hexagonal Sc2GeTe in P6_3/mmc | r²SCAN | bare plasma frequency ω_pl: 2.09 eV | rms Fermi velocity ⟨v_F²⟩^(1/2): 5.15 ×10⁵ m/s | ρ·λ: 60.0 ×10⁻¹⁶ Ω m² | smallest intraband plasma frequency: 1.83 eV | largest principal plasma frequency: 2.21 eV | ρλ product along the best axis: 53.1 ×10⁻¹⁶ Ω m²
tetragonal Ruddlesden–Popper La4310 | r2SCAN+U | average Bader volume per La atom: 17.6 Å^3 | average Bader volume per Ni atom: 7.2 Å^3 | average Bader volume per O atom: 11.5 Å^3
InGaPSb in Pmm2, (100) surface, 6.3 Å film | GGA-PBEsol (remark: doubtful) | E_vac − E_F: 4.60 eV
monoclinic TiGa2S5 in C2/m | r2SCAN+rVV10 | density: 3.30 g cm⁻³ | energy above the convex hull of competing phases: 34 meV atom⁻¹ | cohesive energy of the solid: 4.34 eV/atom | electronic density of states at the Fermi level N(E_F): 0.10 per eV per atom
monoclinic PuCaO2Br in P2_1/m | r2SCAN+U | maximum spin moment within an atomic sphere: 4.19 Bohr magnetons | E(best non-AM order) − E(best AM order): -7.5 meV per magnetic atom
hexagonal Ga3RhIr2Mg3 in P-62m | GGA-PBEsol | minimum optical phonon frequency ω_min at the Γ point (imaginary modes negative): 74.87 cm-1 | phonon resistivity ρ_ph perpendicular to c at T = 300 K: 10.32 uOhm cm | c-axis resistivity due to electron-phonon scattering at 300 K: 31.15 uOhm cm | electron-phonon interaction constant lambda: 0.346 | electron mean free path at 300 K: 9.757 nm
Pt2B(0001) on top of SrTe(100) | r2SCAN+rVV10 with HSE06 band edges (remark: this method failed a lab check: a barrier's change between two metals on one substrate) | n-type Schottky barrier height: 0.64 eV | p-type Schottky barrier height: 1.56 eV
hexagonal AlTi5 in P-62m | r²SCAN | elastic modulus c11: 208 GPa | elastic modulus c12: 76.2 GPa | elastic modulus c13: 73.5 GPa | elastic modulus c33: 219 GPa | elastic modulus c44: 67.6 GPa